First-principles data

Within PBEsol, Hg₂Se₂TeZn [#119] is found to have a cell volume (12 atoms) of 338.8 Å³.
Ag₂GeHgS₂Te₂ [#42] was studied in HISS, where its cell volume equals 878.7 Å³ and its number of formula units Z equals 4.
beryllium [#194] was studied in vdW-DF, where its cell volume (2 atoms) equals 15.85 Å³.
Within PET-OMAD-S (machine-learned potential), InNSn₂ [#194] is found to have a cell volume of 162.1 Å³ and a number of formula units Z of 2.
Within SevenNet-l3i5 (machine-learned potential), Cr₂Ti₃ [#139] is found to have a cell volume of 144.6 Å³, a number of atoms in the cell of 10 and a volume per atom of 14.46 Å³.
Within r²SCAN+rVV10, As₄Ga₂GeHg [#121] is found to have a cell volume of 378.9 Å³ and a number of formula units Z of 2.
RaSbO2Cl [Cmcm] was studied in r2SCAN, where its cell volume (20 atoms) equals 449.2 Å³ and its volume per atom equals 22.46 Å³.
Within PET-OMAD-S (machine-learned potential), K2Na2SSe [P4mm] is found to have a cell volume of 161.4 Å³ and a number of formula units Z of 1.
CGe₆Si₅ [#6] was studied in HSE12, where its cell volume (12 atoms) equals 234.2 Å³.
Ga₂Mg₂S₅ [#12] was studied in r²SCAN+D3(BJ), where its cell volume (Z = 2) equals 355.7 Å³.
AsClLi₄ [#166] was studied in PBEsol, where its cell volume (hexagonal axes) equals 339.5 Å³ and its number of atoms in the cell equals 18.
BGaO₄Pb [#62] was studied in r2SCAN, where its cell volume equals 344.1 Å³ and its number of atoms in the cell equals 28.
Within r2SCAN, Hf₃N₄Sc₂ [#12] is found to have a cell volume of 230.9 Å³ and a number of formula units Z of 2.
HfPtSe₂Te₂ [#10] was studied in PBEsol, where its cell volume equals 145.4 Å³, its number of atoms in the cell equals 6 and its volume per atom equals 24.24 Å³.
Ba2BiTaO6 [C2/m] was studied in SevenNet-l3i5 (machine-learned potential), where its cell volume (Z = 2) equals 324.8 Å³.
AuCu₅Pt₂ [#139] was studied in PET-OMAD-S (machine-learned potential), where its cell volume equals 209.1 Å³ and its number of formula units Z equals 2.
Au₃Sb₂Sn₂ [#2] was studied in PBEsol, where its cell volume (7 atoms) equals 166.6 Å³.
Within PET-OMat-S (machine-learned potential), Al₂Ni₅Pd [#139] is found to have a cell volume of 190.5 Å³ and a number of atoms in the cell of 16.
SiTiZr [#139] was studied in SCAN, where its cell volume (Z = 4) equals 210.0 Å³ and its volume per atom equals 17.50 Å³.
Within rev-vdW-DF2, Pb7SiC8 [P3m1] is found to have a cell volume (Z = 1) of 280.0 Å³.
Zn2SSe [P3m1] was studied in PBEsol, where its cell volume (4 atoms) equals 83.06 Å³.
FeMn₁₅N₂₀V₄ [#81] was studied in r2SCAN, where its cell volume (Z = 1) equals 449.6 Å³ and its volume per atom equals 11.24 Å³.
GaAl3N4 [R-3m] was studied in PBEsol, where its cell volume (hexagonal axes, 24 atoms) equals 205.3 Å³ and its volume per atom equals 8.554 Å³.
NaGe3P3 [Pmc21] was studied in LDA, where its cell volume (14 atoms) equals 299.5 Å³ and its volume per atom equals 21.40 Å³.
Within MACE-MPA-0 (machine-learned potential), CuPb₂Zr [#129] is found to have a cell volume of 175.2 Å³, a number of formula units Z of 2 and a volume per atom of 21.89 Å³.
Co3AgPd2Sb6 [R-3] was studied in PET-OMat-S (machine-learned potential), where its cell volume (hexagonal axes) equals 696.9 Å³ and its number of formula units Z equals 3.
Within PBEsol, FePtSi₂ [#26] is found to have a cell volume of 103.5 Å³, a number of formula units Z of 2 and a volume per atom of 12.94 Å³.
Ga₂Sc [#191] was studied in OFR2, where its cell volume equals 51.46 Å³ and its number of atoms in the cell equals 3.
Al₂MoRhRu₂ [#99] was studied in r2SCAN, where its cell volume (6 atoms) equals 82.14 Å³.
BiCoS₂ [#166] was studied in r2SCAN, where its cell volume (hexagonal axes, Z = 3) equals 238.0 Å³.
TiW [#74] was studied in PBE, where its cell volume equals 130.5 Å³, its number of formula units Z equals 4 and its volume per atom equals 16.31 Å³.
Within B3LYP, Pb₃Y₅ [#193] is found to have a cell volume of 483.5 Å³, a number of formula units Z of 2 and a volume per atom of 30.22 Å³.